At the r2SCAN+rVV10 level, a P63mc ZnS(10-10) [4H polytype]/P21/c SrNb2O6(011) junction shows a work of separation of 0.78 J/m², a shortest distance across of 1.94 Å and an interface dipole of 1.63 eV.
According to r2SCAN+rVV10, P21/m V2O5(001) on R-3m Ca2PI(0001) has a work of separation of 0.534 J/m², a shortest distance across of 2.25 Å and an interface dipole of 2.52 eV.
According to r2SCAN+rVV10, F-43m SiGe(110) on Pnnm RuAs2(010) has a work of separation of 2.27 J/m², a shortest distance across of 2.41 Å and an interface dipole of 0.09 eV.
According to r2SCAN+rVV10, a Pnma GeS(001)/Fm-3m Cs2GeF6(110) junction has a work of separation of 0.14 J/m², a shortest distance across of 2.79 Å and an interface dipole of 0.25 eV.
At the r2SCAN+rVV10 level, Cd(0001) on V-terminated VB2(0001) shows a work of separation of 3.07 J/m², a work of adhesion (at most twice the metal's surface energy) of 0.92 J/m², a contact angle of 0 degrees and a spacing of 2.31 Å.
According to r2SCAN+rVV10, Rh(111) on Sr-terminated SrHfO3(010) (remark: this method failed a lab check: a work of adhesion's change between two substrates) has a work of separation of 1.15 J/m², a work of adhesion (at most twice the metal's surface energy) of 1.15 J/m² and a contact angle of 125 degrees.
According to r2SCAN+rVV10, a Pm-3m LaAlO3(110)/Cc Cu2GeSe3(010) junction has a work of separation of 1.31 J/m², a shortest distance across of 1.85 Å and an interface dipole of -1.91 eV.
According to r2SCAN+rVV10, a P63/mmc La(0001)/Fddd Sc2S3(001) junction (remark: this method failed a lab check: work of separation) has a work of separation of 2.12 J/m².
At the r2SCAN+rVV10 level, a P-4m2 AlInP2(112) [zincblende (110)]/C2/c MgGeO3(010) junction shows a work of separation of 0.83 J/m², a shortest distance across of 1.83 Å and an interface dipole of 0.25 eV.
According to r2SCAN+rVV10, a Cmcm ScSi(010)/Pm-3m ScPd3(110) junction has a work of separation of 3.84 J/m², a shortest distance across of 2.34 Å and a contact potential of -1.82 eV.
At the r2SCAN+rVV10 level, a Pm-3m CoAl(110)/P-6m2 TaN(10-10) junction shows a work of separation of 2.49 J/m², a shortest distance across of 1.92 Å and a contact potential of -0.497 eV.
According to r2SCAN+rVV10, Bi(0001) on Zr-terminated Zr2SnC(0001) has a work of separation of 1.65 J/m², a work of adhesion (at most twice the metal's surface energy) of 0.622 J/m², a contact angle of 0 degrees and a spacing of 2.53 Å.
According to r2SCAN+rVV10, an I4/mmm TiAl3(112)/C2/c SnNb2O6(100) junction (remark: this method failed a lab check: work of separation) has a work of separation of 0.94 J/m².
At the r2SCAN+rVV10 level, a P4/nmm LaOCl(001)/P63/mmc MoSe2(0001) junction shows a work of separation of 0.253 J/m², a shortest distance across of 3.57 Å and an interface dipole of 0.0108 eV.
At the r2SCAN+rVV10 level, an I4/mcm Hf2Ge(112)/C2/c Ta2O5(100) junction (remark: this method failed a lab check: work of separation) shows a work of separation of 2.23 J/m².
At the r2SCAN+rVV10 level, P63/mmc WSe2(0001) on Pnma SrCO3(001) shows a work of separation of 0.30 J/m², a shortest distance across of 3.15 Å and an interface dipole of 0.27 eV.
At the r2SCAN+rVV10 level, a Pnma BaSi2O5(100)/P63/mmc Na3Sb(0001) junction shows a work of separation of 0.678 J/m², a shortest distance across of 2.23 Å and an interface dipole of -1.14 eV.
At the r2SCAN+rVV10 level, a C2/m NbTe2(20-1)/P4132 Ta3Al2C(110) junction shows a work of separation of 1.17 J/m², a shortest distance across of 2.59 Å and a contact potential of 0.63 eV.
At the r2SCAN+rVV10 level, Fe(110) on TiN(001) shows a work of separation of 2.73 J/m², a work of adhesion (at most twice the metal's surface energy) of 2.73 J/m², a contact angle of 92.3 degrees and a spacing of 2.09 Å.
At the r2SCAN+rVV10 level, Co(0001) on N-terminated Ta2N(0001) (remark: this method failed its lab check) shows a work of separation of 2.76 J/m², a work of adhesion (at most twice the metal's surface energy) of 2.76 J/m² and a contact angle of 85 degrees.
At the r2SCAN+rVV10 level, a R3m InSe(0001)/R-3m NaLuS2(0001) junction shows a work of separation of 0.302 J/m², a shortest distance across of 3.16 Å and an interface dipole of 0.899 eV.
According to r2SCAN+rVV10, P-3m1 Nd2O2Se(01-11) on P4/nmm SnO(001) has a work of separation of 0.43 J/m², a shortest distance across of 3.29 Å and an interface dipole of 0.34 eV.
At the r2SCAN+rVV10 level, P63mc CdSe(10-10) on P-4m2 HgCdTe2(100) [zincblende (110)] shows a work of separation of 0.26 J/m², a shortest distance across of 2.80 Å and an interface dipole of 0.47 eV.
At the r2SCAN+rVV10 level, Fm-3m Rh2P(100) on P63mc BeO(10-10) (remark: this method failed a lab check: work of separation) shows a work of separation of 1.55 J/m².